Calculated properties

Crystal; Space group; Functional; Result
Ta2NbSi6 (tantalum niobium silicide); C222, orthorhombic; PBE; volume of the unit cell (Z = 2) 264.2 Å³
BaIrRhB2; F222; vdW-DF-cx; "volume of the unit cell (Z = 4) 342.6 Å³; volume per atom 17.13 Å³"
La2Ni2I; P-1; r2SCAN; volume of the unit cell (Z = 1) 132.2 Å³
cubic double perovskite ScPb2SbO6; -; PBEsol; volume of the unit cell (40 atoms) 530.1 Å³
MgZn3S2Se2; Pm, monoclinic; PET-OMat-S (machine-learned potential); "volume of the unit cell 180.9 Å³; number of atoms in the cell 8; volume per atom 22.62 Å³"
Si3C; R3m, rhombohedral; PBEsol; "volume of the unit cell (hexagonal axes) 169.5 Å³; number of formula units Z 3; volume per atom 14.12 Å³"
ErCuGe (erbium copper germanide); P63mc, hexagonal; SevenNet-l3i5 (machine-learned potential); volume of the unit cell (6 atoms) 111.3 Å³
Al3NP2; P63mc, hexagonal; r2SCAN; "volume of the unit cell 202.4 Å³; number of atoms in the cell 12"
Hf3S2Se2Te2; C2/m; SCAN+rVV10; "volume of the unit cell 479.3 Å³; number of formula units Z 2; volume per atom 26.63 Å³"
GeSnO3; R3m, rhombohedral; MACE-MPA-0 (machine-learned potential); volume of the unit cell (hexagonal axes, 15 atoms) 215.8 Å³
Ti4SiCN2; Pmm2, orthorhombic; rMS-RPBEl; "volume of the unit cell 104.9 Å³; number of formula units Z 1"
TaMoGeSi3; Amm2, orthorhombic; r2SCAN; "volume of the unit cell 172.4 Å³; number of formula units Z 2"
Sc5Ir6Al; Immm; r2SCAN; "volume of the unit cell 384.3 Å³; number of formula units Z 2; volume per atom 16.01 Å³"
K2PuF6; Immm; r2SCAN; "volume of the unit cell 302.8 Å³; number of atoms in the cell 18"
Hf2Zr4S3 (hafnium zirconium sulfide); P-1, triclinic; HSE06; "volume of the unit cell 177.9 Å³; number of formula units Z 1; volume per atom 19.77 Å³"
Pb3CdSSe3; P4mm; PET-OMAD-S (machine-learned potential); volume of the unit cell (8 atoms) 210.7 Å³